Simulation summary

Calculations on Na3Tl3MnCl8 (space group R-3m, No. 166) with r2SCAN+U+rVV10 yield a principal component of the electric field gradient at the manganese site of 0.39 ×10²¹ V/m², a Mn quadrupolar asymmetry parameter η_Q of 0.00, an abs(C_Q) for Mn of 3.12 MHz and a highest nuclear quadrupole resonance frequency of manganese of 0.936 MHz.

Calculations on Ta3Nb2Fe2 (space group I4/mmm, No. 139) with r2SCAN yield a R(450 nm) of 56 %, a R(550 nm) of 63 %, a R(633 nm) of 62 % and a R(650 nm) of 63 %.

With r2SCAN, we obtain for TaCoGa (space group P-6m2, No. 187) a ratio of absorption cross-section to particle volume for a small sphere suspended in water at wavelengths of 400 to 700 nm of 10 μm²/μm³ and a ratio of absorption cross-section to particle volume for a small sphere suspended in water at wavelengths of 700 to 1350 nm of 4.7 μm²/μm³.

With r2SCAN, we obtain for Ti3NiGa2 (space group P4/mmm, No. 123) an interband part of Im ε(ω) at a photon energy of 3 eV of 15 and an interband part of Im ε(ω) at a photon energy of 5 eV of 12.